GeCl2 [Pnma] by r2SCAN+D3(BJ) => highest phonon frequency at q = 0 for the cell used in the calculation 453.2 cm-1
In4Sn4BiSb3 [P-43m] by PET-OMAD-S (machine-learned potential) => highest phonon frequency at q = 0 for the cell used in the calculation 110.9 cm-1
VPtAl [F-43m] by BEEF-vdW => highest phonon frequency at q = 0 for the cell used in the calculation 333.2 cm-1
monoclinic cobalt(III) phosphate [C2/m] by r2SCAN+D3(BJ) => highest phonon frequency at q = 0 for the cell used in the calculation 805.5 cm-1
zincblende mercuric telluride by r²SCAN => highest phonon frequency at q = 0 for the cell used in the calculation 100.4 cm-1